Simulation summary

| crystal | symmetry | functional | cell volume V [Å³] | number of atoms in the cell |
|---|---|---|---|---|
| BSCl | P21/m, No. 11 | r²SCAN+D3(BJ) | 112.5 | 6 |